Simulation summary

r²SCAN predicts that Sc3O2S2 (space group C2/m, No. 12) has an E_hull of 64 meV atom⁻¹, a cohesive energy of 6.31 eV atom⁻¹, an electronic DOS g(E_F) of 0.39 per eV per atom, an unrenormalised electronic heat capacity coefficient of 6.44 mJ/(mol K²) and a mass density of 3.45 g/cm^3.

r²SCAN gives Sr3Ag9Ga2 (space group Immm, No. 71) an E_hull of 74 meV atom⁻¹, a cohesive energy of 2.84 eV atom⁻¹, an electronic DOS g(E_F) of 0.40 per eV per atom, an unrenormalised electronic heat capacity coefficient of 13.2 mJ/(mol K²) and a mass density of 7.26 g/cm^3.